Compound & Space group & System & Method & Result \\
\hline
Mn2(AsO4)(OH) & Pnnm & at 300 K & r2SCAN+U & lattice thermal conductivity 2.3 W/(m K); isotopically pure lattice thermal conductivity 2.3 W/(m K); lattice thermal conductivity in 100 nm grains 1.9 W/(m K); lattice thermal diffusivity 1.0 mm²/s; isochoric heat capacity 2.27 MJ/(m³ K) \\
monoclinic RbCr3S5 & C2/m, monoclinic & at a temperature of 600 K & r2SCAN meta-GGA & lattice thermal conductivity (a) 1.4 W/(m K); lattice thermal conductivity (b) 5.1 W/(m K); lattice thermal conductivity (c) 2.3 W/(m K) \\
Zn4MnS5 & P3m1 & at 600 K & r2SCAN meta-GGA & lattice thermal conductivity (a) 8.6 W/(m K); lattice thermal conductivity (b) 8.6 W/(m K); lattice thermal conductivity (c) 6.1 W/(m K) \\
hexagonal SrCdAsH & P63mc, hexagonal & at a temperature of 300 K & r2SCAN meta-GGA & lattice thermal conductivity 3.1 W/(m K); isotopically pure lattice thermal conductivity 3.2 W/(m K); lattice thermal conductivity in 100 nm grains 2.1 W/(m K); lattice thermal diffusivity 2.1 mm²/s; isochoric heat capacity 1.52 MJ/(m³ K); heat capacity weighted anharmonic linewidth percent of frequency 1.7 \\
rhombohedral AuCrS2 & R-3m, rhombohedral & at a temperature of 600 K & r2SCAN meta-GGA & lattice thermal conductivity (a) 8.7 W/(m K); lattice thermal conductivity (b) 8.7 W/(m K); lattice thermal conductivity (c) 12 W/(m K) \\
CsMnBr3 & P63/mmc & at 300 K & r2SCAN+U+rVV10 & lattice thermal conductivity 0.80 W/(m K); isotopically pure lattice thermal conductivity 0.80 W/(m K); lattice thermal conductivity in 100 nm grains 0.73 W/(m K); lattice thermal diffusivity 0.63 mm²/s; isochoric heat capacity 1.27 MJ/(m³ K); heat capacity weighted anharmonic linewidth percent of frequency 6.3 \\
chalcopyrite CdSiAs2 & I-42d, tetragonal & at a temperature of 600 K & r2SCAN meta-GGA & lattice thermal conductivity 3.4 W/(m K); isotopically pure lattice thermal conductivity 3.4 W/(m K); lattice thermal conductivity in 100 nm grains 1.8 W/(m K); lattice thermal diffusivity 2.0 mm²/s; isochoric heat capacity 1.69 MJ/(m³ K); heat capacity weighted anharmonic linewidth percent of frequency 2.3 \\
monoclinic HfV2O6 & C2/m, monoclinic & at a temperature of 300 K & r2SCAN+U & lattice thermal conductivity (a) 5.4 W/(m K); lattice thermal conductivity (b) 8.9 W/(m K); lattice thermal conductivity (c) 7.2 W/(m K) \\